Simulation summary

Q: What does PBEsol give for CsCl-type YZn?
A: The unit cell volume (2 atoms) is 43.61 Å³ and the volume per atom is 21.80 Å³.

Task: estimate the r2SCAN+rVV10 result for AgPbSbS3 in P21/c.
Answer: unit cell volume 573.8 Å³ and number of atoms in the cell 24

Q: What does AM05 give for intermetallic Sr2ZnGa3Al4 in P-4m2?
A: The unit cell volume (10 atoms) is 205.7 Å³ and the volume per atom is 20.57 Å³.

Q: What does LDA give for the uranium platinum carbide U2PtC2 in I4/mmm?
A: The unit cell volume (10 atoms) is 147.2 Å³.

Task: estimate the PBE+D3(BJ) result for NbMoSe4 in Cm.
Answer: unit cell volume 240.4 Å³ and number of formula units Z 2

Q: What does MACE-MPA-0 (machine-learned potential) give for ordered NiGe0.5Si0.5 in Pmm2?
A: The unit cell volume (4 atoms) is 49.48 Å³.

Task: estimate the PBEsol result for Sr5BiPO2 in Cm.
Answer: unit cell volume (18 atoms) 488.8 Å³

Task: estimate the PBE result for cubic BaF2 in Fm-3m.
Answer: unit cell volume 246.4 Å³ and number of formula units Z 4